Computed values

triclinic C$_{14}$H$_{14}$Br$_{2}$N$_{6}$O (P$\bar{1}$) | r²SCAN+rVV10 | electron band mass: 16.00 m0